With r²SCAN, we obtain for the NiLaP(10-10) surface (space group P6$_{3}$/mmc, No. 194) (terminated by Ni (out of NiP) over P (out of NiP) and 2 La) an electron work function of 3.40 eV. Calculations on the MnInCr4S8(111) surface (space group F-43m, #216) (Mn termination above 3 S) with r²SCAN yield an electron work function of 6.00 eV. Calculations on a (001) slab of NbS (niobium monosulfide) (space group P4/nmm, No. 129) with r²SCAN+rVV10 yield an electron work function of 4.07 eV. With r²SCAN, we obtain for the (11-21) surface of ErCuSn (space group P63/mmc) (ending in half a plane of CuSn over Er) an electron work function of 3.88 eV. Calculations on the ZrYb$_{4}$N$_{4}$(31-2) surface (space group C2/m, No. 12) with r²SCAN yield an electron work function of 2.61 eV. With r²SCAN, we obtain for the CrSr$_{3}$N$_{3}$(0001) surface (space group P6$_{3}$/m, No. 176) (terminated by CrSr3N3 over CrSr3N3) an electron work function of 2.39 eV. With r²SCAN, we obtain for the CoReGd(001) surface (space group Imma, No. 74) an electron work function of 3.21 eV. With r²SCAN, we obtain for the (110) surface of MgTiRuPt (space group F-43m) an electron work function of 4.37 eV. With r²SCAN, we obtain for the In$_{3}$Pd$_{2}$Co$_{4}$Zr$_{2}$Li(011) surface (space group Immm, No. 71) an electron work function of 4.03 eV. Calculations on the Al$_{6}$RhLa(102) surface (space group P4/mmm, No. 123) (terminated by Al over 2 Al) with r²SCAN yield an electron work function of 4.28 eV. With BLYP, we obtain for the Al$_{6}$RhIr$_{5}$(010) surface (space group Cmmm, No. 65) (12.7 Å thick film) an electron work function of 4.49 eV. With r²SCAN, we obtain for the Be$_{2}$Ti$_{3}$Si$_{3}$(010) surface (space group Cmcm, No. 63) an electron work function of 3.73 eV. With r²SCAN, we obtain for the NiCr$_{3}$S$_{6}$O$_{24}$(0001) surface (space group R3, No. 146) (terminated by Cr over 3 O) an electron work function of 7.36 eV. Calculations on the Cu$_{2}$La$_{4}$O(114) surface (space group I4/mmm, No. 139) with r²SCAN+rVV10 yield an electron work function of 2.54 eV. With r²SCAN, we obtain for the GaCr$_{3}$(210) surface (space group Fm-3m, No. 225) an electron work function of 4.12 eV. Calculations on the (001) surface of V3PdAu2 (space group Pmmn) with r²SCAN yield an electron work function of 4.55 eV.